First-principles data

With r²SCAN+rVV10, we obtain for triclinic C30H24N4O2 (P1, #1) a hole effective mass mh* at 8° from [100] of 5.6 m₀ and a hole eff. mass (11° from [01−1]) of 45 m₀. Calculations on ZnF2(100) deposited on BP(110) with r²SCAN+rVV10 with HSE06 band edges yield a valence band offset ΔEv (positive if lower in BP) of -4.47 eV and a conduction band offset ΔEc (positive if lower in BP) of -0.27 eV.